According to DFT (r2SCAN), Pt5Ga in Cmmm (remark: metallic, and in good metals electrons carry most of the heat) has a K/μ of 3.89, a vl of 4.18 km s⁻¹, a transverse sound velocity of 1.83 km s⁻¹, a Debye-averaged speed of sound of 2.06 km s⁻¹, a Debye temperature of 249 K and a κL,min of 0.71 W/(m·K). According to DFT (r2SCAN), Pd9PtCu2 in P4/mmm (remark: metallic, and in good metals electrons carry most of the heat) has a K/μ of 3.38, a vl of 4.58 km s⁻¹, a transverse sound velocity of 2.11 km s⁻¹, a Debye-averaged speed of sound of 2.38 km s⁻¹, a Debye temperature of 290 K and a κL,min of 0.83 W/(m·K). At the r2SCAN+rVV10 level, C13H18N2O in P21, no. 4 shows a K/μ of 2.28, a vl of 3.74 km s⁻¹, a transverse sound velocity of 1.97 km s⁻¹, a Debye-averaged speed of sound of 2.20 km s⁻¹, a Debye temperature of 321 K and a κL,min of 1.0 W/(m·K). At the DFT (r2SCAN) level, Ca3NiAl3Ge2 in P-62m, no. 189 (remark: metallic, and in good metals electrons carry most of the heat) shows a K/μ of 1.30, a vl of 6.14 km s⁻¹, a transverse sound velocity of 3.79 km s⁻¹, a Debye-averaged speed of sound of 4.18 km s⁻¹, a Debye temperature of 459 K and a κL,min of 1.0 W/(m·K). At the DFT (r2SCAN) level, CoCr2SeS3 in Imm2, no. 44 shows a K/μ of 1.98, a vl of 5.75 km s⁻¹, a transverse sound velocity of 3.16 km s⁻¹, a Debye-averaged speed of sound of 3.52 km s⁻¹, a Debye temperature of 399 K and a κL,min of 0.97 W/(m·K). At the DFT (r2SCAN) level, Fe2Pd3Cu3 in Immm, no. 71 (remark: metallic, and in good metals electrons carry most of the heat) shows a K/μ of 3.33, a vl of 4.91 km s⁻¹, a transverse sound velocity of 2.27 km s⁻¹, a Debye-averaged speed of sound of 2.56 km s⁻¹, a Debye temperature of 324 K and a κL,min of 0.95 W/(m·K). According to r2SCAN+U+rVV10, MnN2F4 in C2/m, no. 12 has a K/μ of 1.75, a vl of 3.46 km s⁻¹, a transverse sound velocity of 1.97 km s⁻¹, a Debye-averaged speed of sound of 2.19 km s⁻¹, a Debye temperature of 270 K and a κL,min of 0.71 W/(m·K). At the DFT (r2SCAN) level, AgRh(SO4)2 in C2/m, no. 12 shows a K/μ of 2.09, a vl of 4.59 km s⁻¹, a transverse sound velocity of 2.48 km s⁻¹, a Debye-averaged speed of sound of 2.77 km s⁻¹, a Debye temperature of 356 K and a κL,min of 0.99 W/(m·K). According to r2SCAN+U, ZnMnIn2F6 in Fm-3m has a K/μ of 3.60, a vl of 4.54 km s⁻¹, a transverse sound velocity of 2.04 km s⁻¹, a Debye-averaged speed of sound of 2.30 km s⁻¹, a Debye temperature of 281 K and a κL,min of 0.80 W/(m·K). At the DFT (r2SCAN) level, TcAl12 in Im-3, no. 204 (remark: metallic, and in good metals electrons carry most of the heat) shows a K/μ of 1.25, a vl of 7.97 km s⁻¹, a transverse sound velocity of 4.96 km s⁻¹, a Debye-averaged speed of sound of 5.46 km s⁻¹, a Debye temperature of 644 K and a κL,min of 1.6 W/(m·K). At the DFT (r2SCAN) level, Mg2Pt3In in Cmmm, no. 65 (remark: metallic, and in good metals electrons carry most of the heat) shows a K/μ of 2.14, a vl of 4.37 km s⁻¹, a transverse sound velocity of 2.34 km s⁻¹, a Debye-averaged speed of sound of 2.62 km s⁻¹, a Debye temperature of 308 K and a κL,min of 0.79 W/(m·K). According to DFT (r2SCAN), La3YMg in C2/m, no. 12 (remark: metallic, and in good metals electrons carry most of the heat) has a K/μ of 1.73, a vl of 3.17 km s⁻¹, a transverse sound velocity of 1.81 km s⁻¹, a Debye-averaged speed of sound of 2.01 km s⁻¹, a Debye temperature of 184 K and a κL,min of 0.36 W/(m·K). At the r2SCAN+rVV10 level, Sr4MnAs4 in P42/nmc, no. 137 (remark: metallic, and in good metals electrons carry most of the heat) shows a K/μ of 1.89, a vl of 4.19 km s⁻¹, a transverse sound velocity of 2.33 km s⁻¹, a Debye-averaged speed of sound of 2.60 km s⁻¹, a Debye temperature of 252 K and a κL,min of 0.52 W/(m·K). According to DFT (r2SCAN), SrNi2Si3 in Cmcm (remark: metallic, and in good metals electrons carry most of the heat) has a K/μ of 2.05, a vl of 6.22 km s⁻¹, a transverse sound velocity of 3.38 km s⁻¹, a Debye-averaged speed of sound of 3.77 km s⁻¹, a Debye temperature of 452 K and a κL,min of 1.2 W/(m·K). According to r2SCAN+U, Zn2NiMn3O8 in C2/m, no. 12 has a K/μ of 2.65, a vl of 7.04 km s⁻¹, a transverse sound velocity of 3.53 km s⁻¹, a Debye-averaged speed of sound of 3.96 km s⁻¹, a Debye temperature of 539 K and a κL,min of 1.6 W/(m·K). At the r2SCAN+rVV10 level, Zr4PTe4 in C2/m, no. 12 (remark: metallic, and in good metals electrons carry most of the heat) shows a K/μ of 1.42, a vl of 4.24 km s⁻¹, a transverse sound velocity of 2.56 km s⁻¹, a Debye-averaged speed of sound of 2.83 km s⁻¹, a Debye temperature of 286 K and a κL,min of 0.60 W/(m·K). According to DFT (r2SCAN), Y2ZrPt9 in P4/mmm, no. 123 (remark: metallic, and in good metals electrons carry most of the heat) has a K/μ of 2.35, a vl of 4.35 km s⁻¹, a transverse sound velocity of 2.27 km s⁻¹, a Debye-averaged speed of sound of 2.54 km s⁻¹, a Debye temperature of 295 K and a κL,min of 0.75 W/(m·K). According to r2SCAN+U, monoclinic Na3VF6 has a K/μ of 2.01, a vl of 5.28 km s⁻¹, a transverse sound velocity of 2.89 km s⁻¹, a Debye-averaged speed of sound of 3.22 km s⁻¹, a Debye temperature of 415 K and a κL,min of 1.2 W/(m·K). At the r2SCAN+rVV10 level, AgCu2Cl6 in P-1, no. 2 shows a K/μ of 1.79, a vl of 3.33 km s⁻¹, a transverse sound velocity of 1.88 km s⁻¹, a Debye-averaged speed of sound of 2.09 km s⁻¹, a Debye temperature of 223 K and a κL,min of 0.50 W/(m·K). At the DFT (r2SCAN) level, BaCo2Al5 in Immm (remark: metallic, and in good metals electrons carry most of the heat) shows a K/μ of 1.24, a vl of 5.37 km s⁻¹, a transverse sound velocity of 3.35 km s⁻¹, a Debye-averaged speed of sound of 3.69 km s⁻¹, a Debye temperature of 414 K and a κL,min of 0.95 W/(m·K). At the DFT (r2SCAN) level, SrMnOS in Cmc21, no. 36 shows a K/μ of 2.18, a vl of 5.14 km s⁻¹, a transverse sound velocity of 2.74 km s⁻¹, a Debye-averaged speed of sound of 3.06 km s⁻¹, a Debye temperature of 335 K and a κL,min of 0.80 W/(m·K). According to DFT (r2SCAN), ScV3Ru4 in P4/mmm, no. 123 (remark: metallic, and in good metals electrons carry most of the heat) has a K/μ of 2.41, a vl of 6.10 km s⁻¹, a transverse sound velocity of 3.15 km s⁻¹, a Debye-averaged speed of sound of 3.53 km s⁻¹, a Debye temperature of 435 K and a κL,min of 1.2 W/(m·K). At the DFT (r2SCAN) level, YRh2B2 in Fddd (remark: metallic, and in good metals electrons carry most of the heat) shows a K/μ of 4.06, a vl of 5.77 km s⁻¹, a transverse sound velocity of 2.48 km s⁻¹, a Debye-averaged speed of sound of 2.81 km s⁻¹, a Debye temperature of 345 K and a κL,min of 1.0 W/(m·K). At the DFT (r2SCAN) level, Li3Pr2(BO3)3 in P21/c, no. 14 shows a K/μ of 2.47, a vl of 6.10 km s⁻¹, a transverse sound velocity of 3.13 km s⁻¹, a Debye-averaged speed of sound of 3.50 km s⁻¹, a Debye temperature of 477 K and a κL,min of 1.4 W/(m·K).